Calculated properties

DFT-HSE06 gives LaYO3 (Pm-3m) a unit cell volume (5 atoms) of 78.35 Å³ and a volume per atom of 15.67 Å³.

r2SCAN+rVV10 predicts that HfTi2B6 (R-3m) has a unit cell volume (hexagonal axes, 27 atoms) of 242.5 Å³ and a volume per atom of 8.980 Å³.

HSE06+D3 gives CdZnO(OH)F (R-3m) a unit cell volume (hexagonal axes) of 381.2 Å³, a number of formula units Z of 6 and a volume per atom of 10.59 Å³.

HSEsol predicts that Na3Ag2AuC6 (C2/m) has a unit-cell volume of 436.0 Å³, a number of atoms in the cell of 24 and a volume per atom of 18.17 Å³.

HSE06+D3 gives bcc Ar (Im-3m) a volume of the conventional unit cell of 87.93 Å³ and a number of atoms in the cell of 2.

DFT-PBEsol predicts that ScInN2 (R3m) has a volume of the unit cell (hexagonal axes) of 178.0 Å³, a number of formula units Z of 3 and a volume per atom of 14.83 Å³.

r2SCANh predicts that HgBe15Se8S8 (Fmm2) has a unit cell volume (128 atoms) of 2089 Å³.

DFT-r2SCAN gives KCdSbCl6 (P312) a unit cell volume (9 atoms) of 278.6 Å³.

r2SCAN+rVV10 predicts that Rb2K7Cl11 (P-1) has a unit cell volume (20 atoms) of 633.8 Å³ and a volume per atom of 31.69 Å³.

r2SCAN+rVV10 gives BaCa2Cl6 (P-31m) a cell volume V (Z = 1) of 278.8 Å³.

PET-OMat-S (machine-learned potential) gives In3GaAlPAs4 (Cm) a cell volume of 528.6 Å³ and a number of formula units Z of 2.

rVV10 gives C2H3As (Cmc21) a cell volume V of 325.5 Å³ and a number of atoms in the cell of 24.

PET-OMat-S (machine-learned potential) gives GaAlSe3 (Cc) a conventional cell volume (Z = 4) of 524.4 Å³.

SevenNet-0 (machine-learned potential) gives YScLa2O6 (P-3m1) a unit cell volume (Z = 1) of 165.1 Å³.

DFT-r2SCAN predicts that NbCr2Si6 (C222) has a unit cell volume (18 atoms) of 229.0 Å³.

PET-OMat-S (machine-learned potential) gives YIrSi3 (I4mm) a unit cell volume (Z = 2) of 172.7 Å³.

EAM (force field) gives Ti7Cu3Al4 (P4mm) a volume of the conventional unit cell of 227.0 Å³ and a number of formula units Z of 1.

SevenNet-0 (machine-learned potential) predicts that Ti2MoRu (P4/mmm) has a cell volume V of 61.02 Å³ and a number of formula units Z of 1.

DFT-r2SCAN gives KOs2O6 (P-1) a unit cell volume of 222.5 Å³ and a number of atoms in the cell of 18.

DFT-r2SCAN predicts that TiO(SO4) (Pnma) has a volume of the unit cell of 384.4 Å³ and a number of atoms in the cell of 28.

rev-vdW-DF2 predicts that W2SSe3 (P-1) has a volume of the conventional unit cell of 250.5 Å³ and a number of formula units Z of 2.

HSE12s predicts that CaDyIr2Al (C2) has a unit cell volume of 201.0 Å³ and a number of formula units Z of 2.

PET-MAD-S 1.6 (machine-learned potential) gives Li2MgZnAs2 (P-4m2) a unit cell volume of 109.9 Å³ and a number of formula units Z of 1.

r2SCAN+rVV10 predicts that PbP2O6 (P-1) has a volume of the unit cell (18 atoms) of 249.7 Å³.